Simulation summary

Calculations on MnPdNi2 (Pmmm) with PET-OMat-S (machine-learned potential) yield a unit cell volume (Z = 1) of 50.35 Å³.
Calculations on rhombohedral F6 Pb1 Zn1 (R-3) with PET-MAD-S 1.6 (machine-learned potential) yield a unit cell volume (hexagonal axes, 24 atoms) of 332.6 Å³ and a volume per atom of 13.86 Å³.
With DFT-r2SCAN, we obtain for orthorhombic RbCaCl3 (rubidium calcium chloride) (Pnma) a unit cell volume of 602.0 Å³ and a number of atoms in the cell of 20.
Calculations on Y3Pd2 (R-3) with DFT-PBEsol yield a unit cell volume (hexagonal axes, 45 atoms) of 1063 Å³.
Calculations on cubic Au (gold) (Fm-3m) with revPBE yield a unit cell volume (4 atoms) of 73.08 Å³.
With SevenNet-0 (machine-learned potential), we obtain for monoclinic Al2 Ba2 O6 Sr1 (C2/m) a unit cell volume of 385.1 Å³, a number of formula units Z of 2 and a volume per atom of 17.50 Å³.
Calculations on KRaCl3 (R-3) with r2SCAN+rVV10 yield a unit cell volume (hexagonal axes) of 1113 Å³, a number of atoms in the cell of 30 and a volume per atom of 37.10 Å³.
With DFT-r2SCAN, we obtain for tetragonal Au1 Ta2 (I4/mcm) a unit cell volume (12 atoms) of 217.6 Å³.
Calculations on SrLaAu3 (Cmcm) with DFT-r2SCAN yield a unit cell volume (Z = 4) of 537.1 Å³ and a volume per atom of 26.86 Å³.
Calculations on Li4BaAg2 (P42/mnm) with DFT-r2SCAN yield a unit cell volume of 328.2 Å³, a number of atoms in the cell of 14 and a volume per atom of 23.44 Å³.
With PET-OMat-S (machine-learned potential), we obtain for tetragonal N1 Sc1 Zn1 Zr2 (P4/mmm) a unit cell volume (5 atoms) of 86.90 Å³ and a volume per atom of 17.38 Å³.
Calculations on MnPtNi2N (P4/mmm) with DFT-r2SCAN (remark: doubtful) yield a unit cell volume of 56.24 Å³ and a number of atoms in the cell of 5.
Calculations on stannite copper cadmium germanium selenide (I-42m) with AM05 yield a unit cell volume (16 atoms) of 371.0 Å³.
Calculations on TaPt2S5Te (Cm) with rev-vdW-DF2 yield a unit cell volume of 370.0 Å³, a number of atoms in the cell of 18 and a volume per atom of 20.56 Å³.
With DFT-PBEsol, we obtain for La3InC (Pm-3m) a unit cell volume of 137.9 Å³ and a number of atoms in the cell of 5.
Calculations on trigonal S (sulfur) (P3221) with PET-MAD-S 1.6 (machine-learned potential) (remark: doubtful: it relaxed to a cell whose proportions differ from the given one's by over 8%) yield a unit cell volume of 83.03 Å³ and a number of atoms in the cell of 3.
With DFT-r2SCAN, we obtain for orthorhombic B4 K1 O8 Sm1 (P21212) a unit cell volume (28 atoms) of 345.8 Å³.
With revPBE+D3, we obtain for TiAl3-type VPt3 a unit cell volume of 113.9 Å³ and a number of atoms in the cell of 8.
Calculations on hexagonal Au1 Ge1 Y1 (P63mc) with HSE06+D3 yield a unit cell volume (Z = 2) of 118.6 Å³.
Calculations on monoclinic Bi1 Ir1 O4 (P21/c) with DFT-r2SCAN yield a unit cell volume of 301.5 Å³ and a number of atoms in the cell of 24.
With HSEsol, we obtain for cubic Mg1 Rh2 (Fd-3m) a unit cell volume of 367.3 Å³, a number of formula units Z of 8 and a volume per atom of 15.31 Å³.
Calculations on cubic Cs1 F6 K1 Mg2 (Pm-3m) with DFT-r2SCAN yield a unit cell volume of 548.8 Å³, a number of formula units Z of 4 and a volume per atom of 13.72 Å³.
With DFT-r2SCAN, we obtain for BaSnF6 (R-3) a unit cell volume (hexagonal axes) of 350.6 Å³ and a number of atoms in the cell of 24.
Calculations on orthorhombic Au3 Bi1 Sb1 Sn1 (Cmcm) with DFT-PBEsol yield a unit cell volume (24 atoms) of 562.5 Å³.
With DFT (LDA), we obtain for monoclinic ordered In0.875Ga0.125As (Pm) a unit cell volume (16 atoms) of 428.9 Å³ and a volume per atom of 26.81 Å³.
With TPSS, we obtain for tetragonal Al3 B1 N2 P2 (P-4m2) a unit cell volume (8 atoms) of 103.9 Å³.
With DFT-r2SCAN, we obtain for tetragonal Au2 Cd1 F8 (P4/mcc) a unit cell volume (22 atoms) of 341.7 Å³.
Calculations on rocksalt tin antimonide (Fm-3m) with DFT-HSE06 yield a unit cell volume (8 atoms) of 228.2 Å³.
Calculations on cubic Al1 Fe2 Si1 (Fm-3m) with PET-OMat-S (machine-learned potential) yield a unit cell volume of 176.0 Å³ and a number of atoms in the cell of 16.
Calculations on trigonal Ba6 Co2 O18 Pb1 W3 (P-3m1) with DFT-r2SCAN yield a unit cell volume of 432.0 Å³, a number of formula units Z of 1 and a volume per atom of 14.40 Å³.
With SCAN, we obtain for elpasolite cesium silver bismuth bromide a unit cell volume (40 atoms) of 1442 Å³ and a volume per atom of 36.04 Å³.
With DFT-PBEsol, we obtain for monoclinic Ge1 O7 Sc2 Si1 (Cm) a unit cell volume of 263.1 Å³, a number of formula units Z of 2 and a volume per atom of 11.96 Å³.